First-principles data

SrOF in C2/m was studied in DFT-r2SCAN, where its cell volume (Z = 4) equals 188.4 Å³.

Within r2SCAN+rVV10, CaRb3Ge2Cl9 in P-3m1 is found to have a cell volume (Z = 1) of 434.4 Å³.

Within DFT-r2SCAN, WC-type NbN in P-6m2 is found to have a cell volume of 22.17 Å³, a number of formula units Z of 1 and a volume per atom of 11.09 Å³.

SmLaCs2S4 in Pmma was studied in DFT-r2SCAN, where its cell volume (16 atoms) equals 505.8 Å³.

Within DFT (LDA), Ti2CN in R-3m is found to have a cell volume (hexagonal axes) of 225.3 Å³ and a number of formula units Z of 6.

Within DFT-r2SCAN, MgSi3 in Cmcm is found to have a cell volume of 3323 Å³ and a number of formula units Z of 40.

Si in P-62m was studied in PET-OMAD-S (machine-learned potential) (remark: doubtful: it relaxed to a cell whose proportions differ from the given one's by over 8%), where its cell volume (9 atoms) equals 127.4 Å³.

Within r2SCAN+rVV10, Sn2Cr2S5 in Pbcm is found to have a cell volume (Z = 4) of 770.8 Å³.

TaNi in Pnma was studied in BEEF-vdW, where its cell volume (8 atoms) equals 117.8 Å³.

Within PET-MAD-S 1.6 (machine-learned potential), SnAgMg in F-43m is found to have a cell volume of 272.2 Å³ and a number of formula units Z of 4.

Within DFT-r2SCAN, AlV4C3 MAX phase is found to have a cell volume of 166.2 Å³ and a number of formula units Z of 2.

Within DFT-r2SCAN, epsilon-FeSi in P213 is found to have a cell volume of 87.84 Å³, a number of formula units Z of 4 and a volume per atom of 10.98 Å³.